Crystal & Space group & Functional & Result \\
\hline
PtIrRuMo$_{3}$ & Amm2 & PBEsol & conventional cell volume (24 atoms) 350.4 Å³; volume per atom 14.60 Å³ \\
Co6PdPtSi8 & R3 & PBEsol & conventional cell volume (hexagonal axes) 548.1 Å³; number of formula units Z 3; volume per atom 11.42 Å³ \\
LaSrN$_{4}$ & C2 & r2SCAN & unit-cell volume (12 atoms) 179.4 Å³ \\
SrHfCu4Al2 & P-6m2 & r2SCAN+SOC & volume of the unit cell 141.4 Å³; number of atoms in the cell 8 \\
Zr$_{6}$SiGe$_{5}$ & C2 & r2SCAN & unit-cell volume 445.2 Å³; number of formula units Z 2 \\
In$_{2}$ZnLaCd & I4mm & HSE06 & unit-cell volume (10 atoms) 245.0 Å³ \\
Y3ScO6 & R3 & HSE06 & volume of the conventional unit cell (hexagonal axes) 410.3 Å³; number of formula units Z 3 \\
EuBr$_{2}$ & P4$_{2}$/mnm & r2SCAN & conventional cell volume (6 atoms) 229.9 Å³ \\
Ga$_{4}$As$_{2}$O$_{9}$ & P321 & r2SCAN+rVV10 & unit cell volume 179.4 Å³; number of atoms in the cell 15 \\
WMoCuLi$_{2}$O$_{8}$ & P1 & PBE & conventional cell volume (13 atoms) 146.7 Å³ \\
ZnTi$_{5}$Si$_{2}$ & I4/mmm & r2SCAN & unit cell volume 243.0 Å³; number of formula units Z 2 \\
InGd & Pm$\bar{3}$m & PET-OMat-S (machine-learned potential) & volume of the conventional unit cell (Z = 1) 55.02 Å³ \\
WZ AlAs & - & GFN1-xTB (tight binding) & volume of the conventional unit cell (Z = 2) 86.74 Å³ \\
PdP$_{2}$ & Cmmm & r2SCAN & unit cell volume (Z = 2) 105.8 Å³; volume per atom 17.64 Å³ \\
ordered Ba$_{0.5}$Sr$_{0.5}$ZrO$_{3}$ & Amm2 & PBE & cell volume (20 atoms) 294.2 Å³ \\
CuSrBS$_{4}$ & P4$_{2}$/mnm & r2SCAN & unit-cell volume 639.2 Å³; number of atoms in the cell 28 \\